First-principles data

Calculations on RbSmS<sub>2</sub> (space group R-3m, no. 166) with HSE06 hybrid DFT yield a high-frequency dielectric constant of 4.39, a refractive index (RI) of 2.09, a birefringence Δn of 0.214, a below-gap reflectance of 0.125 and an electronic part of the polarisability (α<sub>el</sub>) of 14.3 Å³ per formula unit.
Calculations on RbTl<sub>2</sub>HgBr<sub>5</sub> (space group I4/mcm, no. 140) with r2SCAN+rVV10 yield an energy above the convex hull of 9 meV atom⁻¹, a cohesive energy of the solid of 2.58 eV atom⁻¹, a D<sub>calc</sub> of 6.22 g/cc and a DFT+SOC formation energy of -1.025 eV atom⁻¹.
Calculations on Sb<sub>4</sub>AsTe<sub>7</sub> (space group P-3m1, no. 164) with r2SCAN+rVV10 yield a 5s orbital population per Sb atom (occupied states) of 1.9, a Sb 5s-band center vs. E<sub>F</sub> (occupied states) of -9.56 eV, a 5p orbital population per Sb atom (occupied states) of 2.8, a Sb 5p-band center vs. E<sub>F</sub> (occupied states) of -4.40 eV, a 4s orbital population per As atom (occupied states) of 1.9 and an As 4s-band center vs. E<sub>F</sub> (occupied states) of -11.17 eV.
With r2SCAN meta-GGA, we obtain for TaV<sub>5</sub>C<sub>3</sub> (space group C2/m, no. 12) an elongation of the equilibrium morphology of 1.02, a flatness of the crystal's equilibrium form of 1.08, a weighted surface energy of the Wulff shape of 2.89 J m⁻², an energy of formation for a particle 5 nanometres in size of -0.222 eV atom⁻¹ and a degree of sphericity of the equilibrium crystal habit of 0.96.
Calculations on Ru<sub>2</sub>Rh<sub>3</sub>Pt<sub>2</sub> (space group C2/m, no. 12) with r2SCAN meta-GGA yield a volume per atom of 14.1 Å³/atom.
Calculations on a silver-on-indium antisite defect in AgInTeS (space group Cc, no. 9) (in the growth that favours it most) with r2SCAN+rVV10 with HSE06 band edges (remark: further charges may be stable) yield a ΔH<sub>f</sub> (E<sub>F</sub> = E<sub>VBM</sub> + E<sub>g</sub>/2) of 1.12 eV.
With r2SCAN meta-GGA, we obtain for triclinic AlInGa₂S₄Se₂ (space group P1, no. 1) a minimum optical phonon frequency ω<sub>min</sub> at the Γ point (imaginary modes negative) of 45.51 cm^-1.
Calculations on HfTiAg<sub>4</sub>Al<sub>2</sub> (space group P-6m2, no. 187) with PET-OMat-S (machine-learned potential) (remark: without LO-TO splitting) yield an ω<sub>max</sub>(Γ) of 288 cm^-1.
Calculations on KMnInF<sub>6</sub> (space group P-31c, no. 163) with r2SCAN+U yield a V<sub>zz</sub>(K) of -0.44 ×10²¹ V/m², a K-site field-gradient asymmetry parameter of 0.00, a K quadrupolar coupling constant C<sub>Q</sub> (absolute value) of 0.635 MHz, a highest zero-field quadrupole resonance frequency of the K nuclei of 0.318 MHz, a V<sub>zz</sub>(Mn) of 1.86 ×10²¹ V/m² and a Mn-site field-gradient asymmetry parameter of 0.00.
With r2SCAN+rVV10, we obtain for FrSb<sub>2</sub>S<sub>4</sub> (space group P-1, no. 2) an energy separation between the two highest valence bands of 0.31 eV.
Calculations on Ga<sub>4</sub>Al (space group C2/m, no. 12) with PET-MAD-S 1.6 (machine-learned potential) yield a minimum optical phonon frequency ω<sub>min</sub> at the Γ point (imaginary modes negative) of 49.51 cm^-1.
Calculations on Pt<sub>3</sub>Ag (space group P4/mmm, no. 123) with r2SCAN meta-GGA yield a magnitude of the spin contribution to the platinum magnetic moment in the presence of SOC of 0.00 μB.
With r2SCAN meta-GGA, we obtain for SnO(SeO<sub>3</sub>) (space group Ima2, no. 46) a m<sub>e</sub>* of 0.70 m_e.
With PET-OMat-S (machine-learned potential), we obtain for MgHgS<sub>2</sub> (space group P-4m2, no. 115) an elastic stiffness constant C<sub>44</sub> of 25.72 GPa, a Poisson's ratio (Hill) of 0.349, an isotropic aggregate V<sub>P</sub> of 3.963 km s⁻¹, a polycrystalline transverse sound velocity of 1.908 km s⁻¹ and a Debye temperature Θ<sub>D</sub> from the average sound velocity of 218.7 K.
With r2SCAN meta-GGA, we obtain for Zn<sub>5</sub>SeS<sub>4</sub> (space group I-4, no. 82) a volume per atom of 20.2 Å³/atom.
With HSE06 hybrid DFT, we obtain for FrScS<sub>2</sub> (space group R-3m, no. 166) a calculated energy gap of 2.53 eV.